{"compound": "C5N4", "space_group": "R3c, no. 161", "system": "+4.5% [1-100]/[11-20] shear strain", "method": "rev-vdW-DF2", "computed min. direct gap [eV]": 5.627}
{"compound": "Sc2TiRu2", "space_group": "Cmmm, no. 65", "method": "DFT (r2SCAN)", "imaginary dielectric function ε_2 (interband only) at 3 eV": 21, "imaginary dielectric function ε_2 (interband only) at 5 eV": 11}
{"compound": "junction between CaHfO3 and LaGa0.5In0.5O3 on K0.5Ag0.5TaO3(001)", "method": "a dielectric-dependent hybrid with spin–orbit coupling", "remark": "this method failed a lab check: barrier for electrons", "conduction band lineup (LaGa0.5In0.5O3 measured from CaHfO3) [eV]": -0.910}
{"compound": "V2Mn2C3", "space_group": "R-3m, no. 166", "method": "DFT (r2SCAN)", "density [g/cm^3]": 6.25, "cohesive energy E_c [eV/atom]": 5.84, "Fermi-level density of states [per eV per atom]": 0.342}
{"compound": "Rb2CdO2", "space_group": "Pbcn", "system": "electrons", "method": "r²SCAN with spin–orbit coupling", "S (900 K, doping 1e+18 cm⁻³) [uV/K]": -516, "S (900 K, doping 1e+19 cm⁻³) [uV/K]": -320, "S (900 K, doping 1e+20 cm⁻³) [uV/K]": -143}
{"compound": "MgGeO3", "space_group": "P21/m, no. 11", "system": "+1.2% biaxial strain parallel to (001)", "method": "rVV10", "elastic strain energy [meV per atom]": 2.571, "half-trace of the in-plane stress tensor (compression negative) [GPa]": 2.760}
{"compound": "RbCdRuBr6", "space_group": "C2, no. 5", "method": "r²SCAN+rVV10", "number of electrons in occupied 4p states per Rb atom": 6.0, "occupied Rb 4p band centre relative to the VBM [eV]": -10.41, "number of electrons in occupied 4d states per Cd atom": 10, "occupied Cd 4d band centre relative to the VBM [eV]": -8.10, "number of electrons in occupied 4d states per Ru atom": 6.7, "occupied Ru 4d band centre relative to the VBM [eV]": -2.19}
{"compound": "BaPt3Ge2", "space_group": "P6/mmm, no. 191", "method": "DFT (PBEsol)", "frequency of the lowest Γ-point optical mode (negative values denote imaginary frequencies) [1/cm]": 37.74}